Calculated properties

DFT (r2SCAN) gives D1a WNi4 an rms displacement of W along c at 298 K of 0.053 Å, a u_rms,⊥c(W, 298 K) of 0.054 Å, an rms displacement of Ni along c at 298 K of 0.062 Å and a u_rms,⊥c(Ni, 298 K) of 0.062 Å.
r²SCAN+rVV10 gives rhombohedral indium monotelluride [#160] an rms displacement of In along c at 298 K of 0.146 Å, a u_rms,⊥c(In, 298 K) of 0.132 Å, an rms displacement of Te along c at 298 K of 0.142 Å and a u_rms,⊥c(Te, 298 K) of 0.124 Å.
r²SCAN+U predicts that rhombohedral Ca2NiTiO6 [#148] has an rms displacement of O along c at 298 K of 0.095 Å and a u_rms,⊥c(O, 298 K) of 0.082 Å.
r²SCAN+rVV10 gives monoclinic strontium hypophosphite [#15] an rms displacement of Sr along the a axis at 298 K of 0.152 Å, an rms displacement of Sr along the b axis at 298 K of 0.098 Å, an rms displacement of Sr along c at 298 K of 0.098 Å, an rms displacement of H along the a axis at 298 K of 0.188 Å, an rms displacement of H along the b axis at 298 K of 0.195 Å and an rms displacement of H along c at 298 K of 0.197 Å.
DFT (r2SCAN) gives monoclinic TlSmW2O8 [#15] an rms displacement of W along the a axis at 298 K of 0.068 Å, an rms displacement of W along the b axis at 298 K of 0.065 Å, an rms displacement of W along c at 298 K of 0.067 Å, an rms displacement of O along the a axis at 298 K of 0.093 Å, an rms displacement of O along the b axis at 298 K of 0.090 Å and an rms displacement of O along c at 298 K of 0.091 Å.
DFT (r2SCAN) predicts that monoclinic AuRhS2 [#15] has an rms displacement of Au along the a axis at 298 K of 0.076 Å, an rms displacement of Au along the b axis at 298 K of 0.125 Å, an rms displacement of Au along c at 298 K of 0.115 Å, an rms displacement of Rh along the a axis at 298 K of 0.063 Å, an rms displacement of Rh along the b axis at 298 K of 0.062 Å and an rms displacement of Rh along c at 298 K of 0.065 Å.
DFT (r2SCAN) gives scheelite-type scandium vanadate [#88] an rms displacement of Sc along c at 298 K of 0.072 Å, a u_rms,⊥c(Sc, 298 K) of 0.072 Å, an rms displacement of V along c at 298 K of 0.078 Å, a u_rms,⊥c(V, 298 K) of 0.061 Å, an rms displacement of O along c at 298 K of 0.083 Å and a u_rms,⊥c(O, 298 K) of 0.084 Å.
DFT (r2SCAN) gives tetragonal BaZn2Sn2O7 [#139] an rms displacement of Ba along c at 298 K of 0.093 Å, a u_rms,⊥c(Ba, 298 K) of 0.075 Å, an rms displacement of Zn along c at 298 K of 0.103 Å, a u_rms,⊥c(Zn, 298 K) of 0.070 Å, an rms displacement of Sn along c at 298 K of 0.052 Å and a u_rms,⊥c(Sn, 298 K) of 0.058 Å.
r²SCAN+rVV10 gives tetragonal KPdPS4 [#136] an rms displacement of K along c at 298 K of 0.173 Å, a u_rms,⊥c(K, 298 K) of 0.216 Å, an rms displacement of Pd along c at 298 K of 0.156 Å, a u_rms,⊥c(Pd, 298 K) of 0.155 Å, an rms displacement of P along c at 298 K of 0.152 Å and a u_rms,⊥c(P, 298 K) of 0.167 Å.